DFT results

r²SCAN+rVV10 gives Al$_2$NaSi$_2$ [P$\bar{3}$m1, No. 164] a volume of the conventional unit cell of 105.9 Å³ and a number of atoms in the cell of 5.